Formula, Case, Functional, Remark, Result
amorphous TiO2, H on O's site, HSE, this method missed its lab check; a learned potential made the glass, "σ of the vertical level E − EV over sites, q = 0 → +1 0.17 eV"
amorphous scandium-oxygen (40 at.% Sc and 60 at.% O), O self-interstitial (O_{i}), HSE, this method missed its lab check; a learned potential made the glass, "σ of the vertical level E − EV over sites, q = +1 → 0 0.29 eV; σ of the vertical level E − EV over sites, q = -1 → -2 0.48 eV; σ of the vertical level E − EV over sites, q = -2 → -1 0.13 eV"
"amorphous zirconium-aluminum-oxygen (18.2 at.% Zr, 18.2 at.% Al and 63.6 at.% O)", Cu in an interstitial position (Cu_{i}), HSE, this method missed its lab check; a learned potential made the glass; only 3 of 6 sites gave a value, "σ of the vertical level E − EV over sites, q = 0 → +1 0.85 eV; σ of the vertical level E − EV over sites, q = 0 → -1 0.68 eV"
"amorphous indium-gallium-zinc-oxygen (14.3 at.% In, 14.3 at.% Ga, 14.3 at.% Zn and 57.1 at.% O)", Re substitutional on In (ReIn), HSE, this method missed its lab check; a learned potential made the glass; only 3 of 6 sites gave a value, "σ of the vertical level E − EV over sites, q = 0 → +1 1.12 eV"
"amorphous aluminum-magnesium-oxygen (28.6 at.% Al, 14.3 at.% Mg and 57.1 at.% O)", electrons trapped by the film itself, HSE, this method missed its lab check; a learned potential made the glass, "σ of the vertical level E − EV over sites, q = -1 → 0 0.24 eV; σ of the vertical level E − EV over sites, q = -2 → -1 0.41 eV"
amorphous tin-oxygen (33.3 at.% Sn and 66.7 at.% O), Mo substitutional on Sn (MoSn), HSE, this method missed its lab check; a learned potential made the glass; only 2 of 6 sites gave a value, "σ of the vertical level E − EV over sites, q = -1 → 0 0.21 eV"
"amorphous lanthanum-aluminum-oxygen (20 at.% La, 20 at.% Al and 60 at.% O)", O vacancy (VO), HSE, this method missed its lab check; a learned potential made the glass, "σ of the vertical level E − EV over sites, q = +2 → +1 0.28 eV; σ of the vertical level E − EV over sites, q = +1 → +2 1.00 eV; σ of the vertical level E − EV over sites, q = +1 → 0 0.57 eV; σ of the vertical level E − EV over sites, q = 0 → +1 0.86 eV; σ of the vertical level E − EV over sites, q = -1 → 0 0.38 eV"
amorphous tantalum-oxygen (28.6 at.% Ta and 71.4 at.% O), Cu in an interstitial position (Cu_{i}), HSE, this method missed its lab check; a learned potential made the glass, "σ of the vertical level E − EV over sites, q = +3 → +2 0.23 eV; σ of the vertical level E − EV over sites, q = +2 → +1 0.25 eV; σ of the vertical level E − EV over sites, q = +1 → +2 0.48 eV"
amorphous HfAl2O5, Si on Al's site, HSE, this method missed its lab check; a learned potential made the glass, "σ of the vertical level E − EV over sites, q = -1 → 0 0.30 eV"
amorphous La2O3, Ca on La's site, HSE, this method missed its lab check; a learned potential made the glass, "σ of the vertical level E − EV over sites, q = 0 → -1 0.16 eV"
amorphous gallium-oxygen (40 at.% Ga and 60 at.% O), Ga vacancy (VGa), HSE, this method missed its lab check; a learned potential made the glass; only 3 of 6 sites gave a value, "σ of the vertical level E − EV over sites, q = -3 → -2 0.20 eV"
"amorphous aluminum-silicon-oxygen (25 at.% Al, 12.5 at.% Si and 62.5 at.% O)", Cu substitutional on Al (CuAl), HSE, this method missed its lab check; a learned potential made the glass; HSE06 spreads holes too much in silica, "σ of the vertical level E − EV over sites, q = 0 → -1 0.33 eV; σ of the vertical level E − EV over sites, q = -2 → -1 0.56 eV"
amorphous tellurium-oxygen (33.3 at.% Te and 66.7 at.% O), W substitutional on Te (WTe), HSE, this method missed its lab check; a learned potential made the glass; only 3 of 6 sites gave a value, "σ of the vertical level E − EV over sites, q = +2 → +1 0.20 eV"
amorphous Si3N4, interstitial Cu, HSE, this method missed its lab check in oxides; a learned potential made the glass, "σ of the vertical level E − EV over sites, q = 0 → +1 0.59 eV; σ of the vertical level E − EV over sites, q = 0 → -1 0.54 eV; σ of the vertical level E − EV over sites, q = -1 → 0 0.40 eV"
"amorphous strontium-titanium-oxygen (20 at.% Sr, 20 at.% Ti and 60 at.% O)", Eu substitutional on Sr (EuSr), HSE, this method missed its lab check; a learned potential made the glass, "σ of the vertical level E − EV over sites, q = +1 → 0 0.11 eV; σ of the vertical level E − EV over sites, q = 0 → +1 0.12 eV"
amorphous aluminum-oxygen (40 at.% Al and 60 at.% O), Os substitutional on Al (OsAl), HSE, this method missed its lab check; a learned potential made the glass, "σ of the vertical level E − EV over sites, q = +3 → +2 0.44 eV; σ of the vertical level E − EV over sites, q = +2 → +1 0.31 eV; σ of the vertical level E − EV over sites, q = +1 → +2 0.34 eV; σ of the vertical level E − EV over sites, q = +1 → 0 0.19 eV; σ of the vertical level E − EV over sites, q = 0 → +1 0.42 eV; σ of the vertical level E − EV over sites, q = -1 → 0 0.55 eV"